We ran r2SCAN on VNiPt2 (I4/mmm) and found that its L* is 85, its CIELAB a* (+ red, − green) is -1, its color parameter b* is -3 and its C*_ab is 3.

We ran r2SCAN on RuSi (P2_1/c, no. 14) and found that its L* is 74, its CIELAB a* (+ red, − green) is -1, its color parameter b* is -4 and its C*_ab is 4.

When Pt5Nd (P6/mmm, no. 191) is calculated with r2SCAN, the L* is 84, the CIELAB a* (+ red, − green) is -3, the color parameter b* is 5 and the C*_ab is 6.

When Sn3CaBa3 (Cmcm, no. 63) is calculated with r2SCAN, the L* is 75, the CIELAB a* (+ red, − green) is -2, the color parameter b* is 3 and the C*_ab is 4.